Computed values

Compound	Space group	Theory	Total magnetic moment [μB/formula unit]
Nb6FeSn2	P-62m, No. 189	r²SCAN	0.00